First-principles data

| Crystal | Symmetry | Case | Theory | Remark | Result | expt. |
|---|---|---|---|---|---|---|
| Au2GeY | Cmcm, orthorhombic | - | DFT-r2SCAN | - | calculated Eg (with SOC) 0.00 eV | - |
| Cl2MoO2 | Pmm2, orthorhombic | - | r2SCAN+rVV10 | - | hull distance 40 meV atom⁻¹; cohesion energy 4.48 eV/atom; ρ_calc 2.78 g/cm³ | Cl2MoO2 (phase not stated): density = 3.31 g/cm³ (290 K) |
| KBr2F | P4/mmm | - | r2SCAN+rVV10 | - | electron density-of-states effective mass 0.91 m₀; Nc at 300 K 2.2e+19 per cm³; energy difference between the first and second conduction bands 3.79 eV; hole effective mass mp* 1.5 m₀; valence-band density-of-states effective mass 3.6 m₀; effective DOS Nv (T = 300 K) 1.7e+20 per cm³ | - |
| CsCl-type HgLi | - | - | DFT-r2SCAN | - | average Bader volume of Li 3.6 Å^3; average Bader volume of Hg 32.2 Å^3 | - |
| As3In7Sb4 | R3m, rhombohedral | - | DFT (LDA) | - | calculated HOMO-LUMO energy gap ΔEHL 0.000 eV | - |
| AlC3NSi3 | R3m, rhombohedral | - | DFT-r2SCAN | - | modulus of rigidity (G) 177 GPa; tensile modulus 419 GPa | - |
| BaP2Pt | P2/m, monoclinic | - | DFT-r2SCAN | - | average Bader volume of Ba 26.4 Å^3; average Bader volume of Pt 24.0 Å^3; average Bader volume of P 21.7 Å^3 | - |
| BaAg2GeSe2S2 | Fmm2 | - | r2SCAN+rVV10 | - | mh* (∥ b) 0.39 m₀; a-axis hole effective mass 0.43 m₀; effective mass of holes in the c direction 0.87 m₀ | - |
| O4WY(111) slab | Cmmm, orthorhombic | top layer O, then O and YW, from the bulk band edges | r2SCAN+U | - | CBM depth below vacuum 3.30 eV | - |
| InRbTe2 | I4/mcm, tetragonal | at a temperature of 300 K | r2SCAN+rVV10 | - | median vg (heat carriers, highest-κ direction) 1.1 km/s; median relaxation time τ of the heat carriers in the direction of maximum thermal conductivity 12 ps | - |
| MnMoN4Rb2 | C2, monoclinic | - | DFT-r2SCAN | - | per-atom electron population of the occupied N(2p) states 4.1; centre of gravity of the occupied N 2p states with respect to the Fermi energy -3.80 eV | - |
| BaGaZn3 | I4mm, tetragonal | - | OFR2 | - | volume per atom 21.2 Å^3/atom | - |
| C2TiW | R-3m, rhombohedral | - | DFT-r2SCAN | - | nearest-neighbour bond length d(Ti–C) 2.16 Å; nearest-neighbour bond length d(W–C) 2.17 Å | - |
| As4H8O16Tc | P-1, triclinic | - | HSE06+D3 | - | volume per atom 10.8 Å^3/atom | - |
| AgP2PdSr2 | P-6m2, hexagonal | - | DFT-r2SCAN | - | interband ε2 at 0.5 eV 8.7; interband ε2 at 0.75 eV 16; interband ε2 at 1 eV 10; interband ε2 at 1.25 eV 0.74; interband ε2 at 1.5 eV 0.33; interband ε2 at 2 eV 4.6 | - |
| ZrTaPt | P4/nmm | - | DFT-PBEsol | - | volume per atom 18.6 Å^3/atom | - |
| AgBiPtTe3 | Pnma | - | DFT-HSE06 | - | calculated band gap 0.00 eV | - |
| Ga3Ni2RuSc3 | P-62m, hexagonal | - | DFT-r2SCAN | - | main component Vzz of the EFG tensor at Sc -0.38 ×10²¹ V/m²; asymmetry parameter η of the Sc EFG tensor 0.61; absolute value of the nuclear quadrupole coupling constant of scandium 2.04 MHz; maximum scandium nuclear quadrupole resonance (NQR) frequency 0.420 MHz; main component Vzz of the EFG tensor at Ni 7.20 ×10²¹ V/m²; asymmetry parameter η of the Ni EFG tensor 0.00 | - |
| Al2AsCuSe2(001) slab | I-4m2, tetragonal | - | HSE06, as a correction to r2SCAN+rVV10 | - | surface HSE06 ionization potential 5.36 eV; E_vac − E_CBM (HSE06, most stable face) 3.43 eV | - |
| Na3CeV2Se6 | C2/m | - | DFT-r2SCAN | - | Fermi-level DOS projected onto Ce 5d orbitals (per eV per Ce atom) 0.059; Fermi-level DOS projected onto Ce 4f orbitals (per eV per Ce atom) 0.65; Fermi-level DOS projected onto V 3d orbitals (per eV per V atom) 1.96; Fermi-level DOS projected onto Se 4p orbitals (per eV per Se atom) 0.081 | - |
| a-Ta2O5-Al2O3 (42 mol% Al2O3, balance Ta2O5) | - | - | r2SCAN with HSE06's shift | a learned potential made the glass | calculated Tauc band gap 4.969 eV; refractive index n at λ = 633 nm 1.908 | - |
| Ti4NiIr3 | I4/mmm | - | DFT-r2SCAN | - | C11 291 GPa; C12 155 GPa; C13 201 GPa; C33 239 GPa; C44 87.2 GPa; C66 64.6 GPa | - |
| K3CdB5O10 | P21/c | - | DFT (LDA) | it relaxed far from the starting structure | ΔHf -2.50 eV/atom | - |
| ordered SnS1.5Se0.5 | Pm, monoclinic | - | DFT (LDA) | - | volume per atom 22.3 Å^3/atom | - |